{"compound": "Ag₃Pt₂Sc₃", "space_group": "P6̄2m", "method": "r2SCAN", "unit-cell edge length a [Å]": 7.282, "c [Å]": 3.284, "calculated density [g cm⁻³]": 9.343, "mean nearest-neighbor separation [Å]": 2.768, "closest atom–atom distance [Å]": 2.733}
{"compound": "AlBaF₆", "space_group": "R3̄m", "method": "r2SCAN", "Curie temperature [K]": 94, "magnetic transition temperature (MFA) [K]": 175, "ΘCW [K]": 175, "magnon bandwidth [meV]": 933}
{"compound": "FeMnY₂O₆", "space_group": "P2₁/c", "method": "r2SCAN", "remark": "the magnetic order is undecided", "magnetization M [μB/atom]": 0.10}
{"compound": "B2 RuV", "system": "+1.5% equibiaxial strain in (110)", "method": "HSE06", "calculated band gap [eV]": 0.00, "expt.": "unstrained RuV (CsCl type, Pm-3m): band gap = 0 eV (a metal, no gap)"}
{"compound": "RbLiUCl5", "space_group": "C2/c", "method": "r2SCAN+U", "effective mass of electrons at an angle of 3° to the crystallographic c axis [m0]": 3.3, "conduction-band effective mass 3° off the bc-plane normal [m0]": 30}
{"compound": "V₂SrO₆", "space_group": "C2/m", "system": "at a pressure of 4 GPa", "method": "PBEsol", "lowest optical-branch frequency at the BZ center (negative for an imaginary mode) [1/cm]": 103.7, "average electronic part of the relative permittivity": 5.299, "mean long-wavelength refractive index": 2.302}
{"compound": "PrOs4Sb12", "space_group": "Im-3", "method": "r2SCAN", "partial DOS of Pr 5d states at EF per eV and Pr atom": 0.16, "partial DOS of Os 5d states at EF per eV and Os atom": 0.88, "partial DOS of Sb 5s states at EF per eV and Sb atom": 0.012, "partial DOS of Sb 5p states at EF per eV and Sb atom": 0.46}
{"compound": "Mg3Hg4Se2Te5", "space_group": "R3m", "method": "PET-OMat-S (machine-learned potential)", "average volume per atom [Å³ per atom]": 33.7}
{"compound": "Zn₂Ag₂MgSr", "space_group": "P3̄m1", "method": "r2SCAN", "enthalpy of formation [eV/atom]": -0.23}
{"compound": "AlCuCr", "space_group": "P4/nmm", "system": "(100) slab, 8.8 Å slab", "method": "HSE12s", "calculated band gap [eV]": 0.00}
{"compound": "TbGdNa₂O₄", "space_group": "I4̄m2", "method": "r2SCAN", "remark": "4f levels left out", "convex hull distance ΔE_hull [meV/atom]": 1, "calculated density [g cm⁻³]": 6.34, "M_tot (excl. Tb 4f) [μB per formula unit]": 0.00}
{"compound": "MgCu₂O₄", "space_group": "I4₁/a", "system": "C_O center", "method": "HSE06", "(+/0) thermodynamic transition level above the valence band edge [eV]": 1.56, "(+/0) thermodynamic transition level below the conduction band edge [eV]": 0.56}